{"formula": "amorphous aluminum-magnesium-oxygen (28.6 at.% Al, 14.3 at.% Mg and 57.1 at.% O)", "case": "point defect V_O", "xc": "HSE06", "remark": "this method failed its lab check; a learned potential made the glass", "σ of ε(+2/+1) − E_VBM over sites [eV]": 0.53, "σ of ε(+1/0) − E_VBM over sites [eV]": 0.30, "σ of ε(+2/0) − E_VBM over sites [eV]": 0.40, "σ of ε(0/-2) − E_VBM over sites [eV]": 0.19}
{"formula": "amorphous titanium-oxygen (33.3 at.% Ti and 66.7 at.% O)", "case": "point defect Mn_Ti", "xc": "HSE06", "remark": "this method failed its lab check; a learned potential made the glass", "σ of ε(0/-1) − E_VBM over sites [eV]": 0.23, "σ of ε(-1/-2) − E_VBM over sites [eV]": 0.40}
{"formula": "amorphous gallium-oxygen (40 at.% Ga and 60 at.% O)", "case": "point defect Li_Ga", "xc": "HSE06", "remark": "this method failed its lab check; a learned potential made the glass", "σ of ε(0/-1) − E_VBM over sites [eV]": 0.36, "σ of ε(-1/-2) − E_VBM over sites [eV]": 0.22, "σ of ε(0/-2) − E_VBM over sites [eV]": 0.26}
{"formula": "amorphous indium-oxygen (40 at.% In and 60 at.% O)", "case": "point defect N_i", "xc": "HSE06", "remark": "this method failed its lab check; a learned potential made the glass; often metastable", "σ of ε(+1/0) − E_VBM over sites [eV]": 0.20, "σ of ε(0/-1) − E_VBM over sites [eV]": 0.15, "σ of ε(-1/-2) − E_VBM over sites [eV]": 0.36, "σ of ε(-2/-3) − E_VBM over sites [eV]": 0.44, "σ of ε(+1/-1) − E_VBM over sites [eV]": 0.14, "σ of ε(0/-2) − E_VBM over sites [eV]": 0.22}
{"formula": "amorphous scandium-oxygen (40 at.% Sc and 60 at.% O)", "case": "point defect C_O", "xc": "HSE06", "remark": "this method failed its lab check; a learned potential made the glass", "σ of ε(+1/-2) − E_VBM over sites [eV]": 0.23}
{"formula": "amorphous tantalum-oxygen (28.6 at.% Ta and 71.4 at.% O)", "case": "point defect B_Ta", "xc": "HSE06", "remark": "this method failed its lab check; a learned potential made the glass", "σ of ε(0/-1) − E_VBM over sites [eV]": 0.41, "σ of ε(0/-2) − E_VBM over sites [eV]": 0.25}
{"formula": "amorphous yttrium-oxygen (40 at.% Y and 60 at.% O)", "case": "point defect O_i", "xc": "HSE06", "remark": "this method failed its lab check; a learned potential made the glass; the carrier often lies away from the defect", "σ of ε(+1/0) − E_VBM over sites [eV]": 0.33}
{"formula": "amorphous aluminum-oxygen (40 at.% Al and 60 at.% O)", "case": "point defect Mg_Al", "xc": "HSE06", "remark": "this method failed its lab check; a learned potential made the glass; the carrier often lies away from the defect", "σ of ε(0/-1) − E_VBM over sites [eV]": 0.27}